Simulation summary

GaNb4Si (space group No. 124) / r²SCAN / resistivity times mean free path along worst axis: 20.2 ×10⁻¹⁶ Ω m²
TiPr3Sb5 (space group No. 193) / r2SCAN+rVV10 / resistivity times mean free path along worst axis: 53.3 ×10⁻¹⁶ Ω m²
RhNi2Sc8 (space group No. 12) / r²SCAN / resistivity times mean free path along worst axis: 46.4 ×10⁻¹⁶ Ω m²
SnInCa4P2 (space group No. 38) / r2SCAN+rVV10 / resistivity times mean free path along worst axis: 471 ×10⁻¹⁶ Ω m²
NiCoFe4 (space group No. 12) / r²SCAN / resistivity times mean free path along worst axis: 9.67 ×10⁻¹⁶ Ω m² / spin polarisation of current: 68 %
AlCu2Y (space group No. 194) / r²SCAN / resistivity times mean free path along worst axis: 16.7 ×10⁻¹⁶ Ω m²
Al6CuLa (space group No. 123) / r²SCAN / resistivity times mean free path along worst axis: 31.0 ×10⁻¹⁶ Ω m²
PtAl8 (space group I4/mmm) / r²SCAN / resistivity times mean free path along worst axis: 9.60 ×10⁻¹⁶ Ω m²